BeZn3S4 (space group I-42m), (100) surface, 5.2 Å film by HSE06 hybrid DFT → surface electron affinity (EA) 5.00 eV